According to DFT-r2SCAN, the (110) surface of MgTe [F-43m] has a molecular CH4 adsorption energy (DFT, r2SCAN) of -0.15 eV.